GeIrNiSi [#26]
functional: PBEsol
volume of the conventional unit cell (8 atoms): 109.4 Å³
volume per atom: 13.68 Å³

BiCaF6 [#148]
functional: r2SCAN
volume of the conventional unit cell (hexagonal axes): 422.9 Å³
number of formula units Z: 3

BiCsO3Sr [#186]
functional: r2SCAN
volume of the conventional unit cell (12 atoms): 256.0 Å³

O20Sn9Ti [#12]
functional: r2SCAN
volume of the conventional unit cell (60 atoms): 716.4 Å³

GeMgO5Sr2 [#46]
functional: r2SCAN
volume of the conventional unit cell: 504.0 Å³
number of formula units Z: 4

Cu2GaIr [#123]
functional: BLYP
volume of the conventional unit cell: 56.29 Å³
number of formula units Z: 1
volume per atom: 14.07 Å³

O3Sr [#41]
functional: r2SCAN
volume of the conventional unit cell: 229.0 Å³
number of atoms in the cell: 16
volume per atom: 14.31 Å³

CaGaLiNi [#160]
functional: HSE06
volume of the conventional unit cell (hexagonal axes, 12 atoms): 226.9 Å³